Computed values

r2SCAN with spin–orbit coupling run on orthorhombic Ta2Ni3S8 [Pbam], conduction electrons (remark: The undoped crystal's own electrons and holes change the coefficient by 10 μV/K or more up to 10¹⁸ per cm³ at 600 K and up to 10¹⁹ at 900 K, and the second set's often at heavier doping and lower temperature too. Those values hang on the gap, and on giving electrons and holes the same relaxation time. r2SCAN usually makes a gap too narrow) finished: Seebeck coefficient at 900 K (doping 1e+18 per cm³) = -347 μV/K, Seebeck coefficient at 900 K (doping 1e+19 per cm³) = -413 μV/K, Seebeck coefficient at 900 K (doping 1e+20 per cm³) = -323 μV/K, Seebeck coefficient at 900 K (doping 1e+21 per cm³) = -133 μV/K
PET-OMat-S (machine-learned potential) run on Ti4AgC2Sb [P-6m2] finished: bulk modulus = 124 GPa
r²SCAN run on hexagonal Y2Cu3Ga6 [P-62m] finished: plasma frequency = 4.07 eV, rms Fermi velocity = 4.66 ×10⁵ m/s, resistivity times mean free path = 15.6 ×10⁻¹⁶ Ω m², lowest plasma frequency = 3.34 eV, highest plasma frequency = 5.22 eV, resistivity times mean free path along best axis = 8.77 ×10⁻¹⁶ Ω m²
r²SCAN run on orthorhombic Zr2NiP [Amm2] finished: electrons per atom (filled shells, Zr 4d) = 3.1, band centre from the Fermi level (filled shells, Zr 4d) = -2.18 eV, electrons per atom (filled shells, Ni 3d) = 8.8, band centre from the Fermi level (filled shells, Ni 3d) = -2.25 eV, electrons per atom (filled shells, P 3p) = 3.8, band centre from the Fermi level (filled shells, P 3p) = -4.40 eV
r²SCAN run on LaRuSn [C2/m] finished: quadrupole coupling size (Ru) = 183 MHz, highest NQR line (Ru) = 52.4 MHz, field gradient Vzz (Sn) = -18.0 ×10²¹ V/m², field gradient's asymmetry (Sn) = 0.85
r²SCAN run on LiZn2ScSe4 [I-42m] finished: lattice constant a = 5.749 Å, lattice constant c = 11.77 Å, density = 4.255 g/cm³, mean distance to the nearest neighbour = 2.490 Å, shortest distance from Li to its first shell of neighbours = 2.530 Å, longest distance from Li to its first shell of neighbours = 2.530 Å
r²SCAN run on triclinic BaYMnS4 [P-1] finished: bulk over shear modulus = 1.98, longitudinal sound speed = 4.13 km/s, transverse sound speed = 2.27 km/s, mean sound speed = 2.53 km/s, Debye temperature = 260 K, minimum lattice thermal conductivity = 0.57 W/(m K)
GGA-PBEsol run on orthorhombic MgGeN2 [Pna21] finished: highest zone-centre vibration of the computed cell = 772.3 cm⁻¹
r²SCAN run on cubic W6AlGe [Pm-3] finished: nearest neighbours (W–W) = 2.48 Å, nearest neighbours (W–Al) = 2.78 Å, nearest neighbours (W–Ge) = 2.78 Å
PET-OMAD-S (machine-learned potential) run on cubic Li2S finished: longitudinal speed of sound in a polycrystal = 6.850 km/s, transverse speed of sound in a polycrystal = 4.300 km/s, elastic Debye temperature = 571.0 K
r²SCAN run on orthorhombic Y3Sc [Pmmn] finished: states at the Fermi level per eV per atom of its element (Y 4d) = 0.75, states at the Fermi level per eV per atom of its element (Sc 3d) = 0.85
r²SCAN run on monoclinic Zr2Ti3Ge4 [P21/c], biaxially strained by +1.6% in the (001) plane finished: volume = 17.5 Å³ per atom
r²SCAN run on orthorhombic Sc2IrGa3 [Fmmm] finished: calculated band gap = 0.00 eV
r2SCAN with spin–orbit coupling run on KLa5C2Cl10 [P21/c] finished: valence spin splitting = 0.00 meV, valence spin splitting coefficient α = 0.00 eV Å, conduction spin splitting = 0.00 meV, conduction spin splitting coefficient α = 0.00 eV Å
a fit to the RPA's screening (on r2SCAN's bands) run on Hg2GeSe4 [I-4] finished: inverse range of the screening = 1.20 Å⁻¹
r²SCAN run on orthorhombic ordered Cd0.5Zn0.5O [Pna21], absolute temperature 300 K finished: lattice thermal conductivity within one 100 nm grain (a) = 4.8 W/(m K), lattice thermal conductivity within one 100 nm grain (b) = 5.0 W/(m K), lattice thermal conductivity within one 100 nm grain (c) = 6.0 W/(m K)